When ScZrMo4 (F-43m, #216) is calculated with r²SCAN, the unscreened Drude plasma frequency ħω_p is 4.94 eV, the lowest plasmon energy is 10.38 eV, the plasmonic figure of merit −ε′/ε″ at 633 nm is 0.09, the fraction of incident sunlight absorbed by an opaque specimen is 34 %, the fraction of daylight transmitted by a 10-nm-thick film is 11 % and the mean ε2 over 800–2500 nm (interband only, no Drude term) is 51.